First-principles data

At the r2SCAN level, weberite-type Y3TaO7 in C2221 shows a r2SCAN-BTE phonon thermal conductivity at 300 K, maximised over all directions of 3.16 W/(m K) and a ratio of lattice thermal conductivity to coefficient of linear thermal expansion at 300 K (r2SCAN) of 0.60 MW/m.

According to r2SCAN, Sr3Pt3Ga8 in Immm has a ħω_p (intraband, unscreened) of 3.54 eV, a minimum unscreened ħω_p over polarizations of 3.33 eV, a position of the lowest plasmon resonance of 13.33 eV, a plasmonic FOM (−Re ε/Im ε) at 633 nm of 0.05, a fraction of incident sunlight absorbed by an opaque specimen of 42 % and a T_lum (film thickness 10 nm) of 22 %.

At the r2SCAN level, Ba2PdGe in Amm2 shows a magnitude of the Ge quadrupole coupling constant of 14.2 MHz and a highest ν_NQR(Ge) of 2.33 MHz.

According to r2SCAN, Nb12In3Si in Pmmm has a worst-axis resistivity scaling figure of merit ρ_0 × λ of 13.9 ×10⁻¹⁶ Ω m².